Zr5Te4 in I4/m, #87 / r2SCAN+rVV10 / magnetic moment 0.00 μB per formula unit
Li3AmO4 in I4/mmm, #139 / r2SCAN meta-GGA / total magnetic moment 0.00 μB per formula unit
L21 UNi2In / r2SCAN meta-GGA / total spin moment 0.00 μB per formula unit
Y4SnN3 in P6_3/mmc, #194 / r2SCAN meta-GGA / total magnetic moment 0.00 μB per formula unit
Rb2OsO4 in C2/m / r2SCAN meta-GGA / magnetic moment 0.00 μB/formula unit
NbVO4 in Cmcm / DFT (PBEsol) (remark: another spin order may be lower) / total magnetic moment per formula unit 2.00 μB
Cu3GeO5 in P2/c, #13 / r2SCAN meta-GGA / total magnetic moment 0.00 μB per formula unit
Nd2WO6 in P2_12_12_1, #19 / r2SCAN meta-GGA (remark: 4f moments left out) / magnetic moment 0.00 μB per formula unit
HfCO4 in I4_1/amd, #141 / DFT (PBE) / net magnetic moment per f.u. 0.00 Bohr magnetons
LiNiPaO4 in Imma, #74 / r2SCAN+U / magnetic moment per formula unit 0.00 μB
Ca2TaNbO4F2 in Pma2, #28 / r2SCAN meta-GGA / magnetic moment per formula unit 0.00 μB
Mn2Fe2Co in I4/mmm, #139 / r2SCAN meta-GGA / magnetic moment per formula unit 0.00 μB
TiMoN2 in Pmmn, #59 / r2SCANh / magnetic moment 0.00 μB/formula unit
Rb4F7 in I23 / r2SCAN meta-GGA / total magnetic moment 3.00 μB per formula unit
CaScMnO4 in P2_12_12_1, #19 / PBE+U / net moment per formula unit 0.00 μB
CrCo2Sn in Fm-3m, #225 / vdW-DF-cx (remark: another spin order may be lower) / total magnetic moment 4.01 μB/formula unit
UCuAs2 in P4/nmm, #129 / HSE06 hybrid DFT (remark: other calculations of this phase find no net moment) / magnetic moment 2.20 μB/formula unit
NaNbV2O6 in C2/m, #12 / r2SCAN+U / magnetic moment 0.00 μB/formula unit
CaPbCr2O6 in Imm2, #44 / r2SCAN meta-GGA / magnetic moment per formula unit 0.00 μB
PuAl3 in Pm-3m / HSE12s (remark: not the ground state; doubtful) / net magnetic moment 5.19 μB per formula unit
LiSiBO4 in I-4, #82 / r2SCAN meta-GGA / net magnetic moment per f.u. 0.00 Bohr magnetons
Rb2GeF6 in P-3m1 / r2SCAN+rVV10 / magnetic moment per formula unit 0.00 μB
Ni3SnTe4 in R-3m / r2SCAN+rVV10 / total spin moment 0.00 μB/formula unit
Ag4SO4 in I-42m, #121 / r2SCAN meta-GGA / net moment per formula unit 0.00 μB
LuYNi2 in Pmc2_1, #26 / r2SCAN meta-GGA / total spin moment per formula unit 0.00 μB
Pb2BiTe4 in R-3m, #166 / r2SCAN+rVV10 / total magnetic moment 0.00 μB/formula unit
VBiO3 in Pm-3m, #221 / AM05 (remark: not the ground state) / magnetic moment per formula unit 0.00 μB
LaCuS2 in P2_1/c, #14 / r2SCAN+rVV10 / net magnetic moment per f.u. 0.00 Bohr magnetons
Sc8NiZn2 in C2/m / r2SCAN meta-GGA / net magnetic moment 0.00 μB/formula unit
Mn3Sn2S2 in R-3m, #166 / r2SCAN meta-GGA (remark: the magnetic order is undecided) / magnetic moment 10.18 μB/formula unit
EuNiN in Pnma / r2SCAN meta-GGA / total spin moment per formula unit 6.0 μB
Pt2GeSiTe2 in P2_1, #4 / r2SCAN meta-GGA / net magnetic moment 0.00 μB per formula unit